{"formula": "Hf3Zr2NbN6", "sg": "No. 12", "xc": "DFT-r2SCAN", "crystallographic density D_x [g/cm^3]": 10.64, "decomposition energy (negative if stable) [meV atom⁻¹]": 60, "E_coh [eV/atom]": 7.27, "total DOS at the Fermi energy [per eV per atom]": 0.28}
{"formula": "YHfONS", "sg": "P3m1", "xc": "DFT-r2SCAN", "crystallographic density D_x [g/cm^3]": 7.19, "E_coh [eV/atom]": 6.89}
{"formula": "La4BiSe3", "sg": "No. 47", "xc": "DFT-r2SCAN", "shear modulus μ [GPa]": 34, "Young's modulus [GPa]": 87}
{"formula": "K5AmTaP4", "sg": "Cc", "xc": "r2SCAN+rVV10", "shortest Ta–P bond length [Å]": 2.39, "shortest Am–P bond length [Å]": 2.99, "shortest K–P bond length [Å]": 3.14}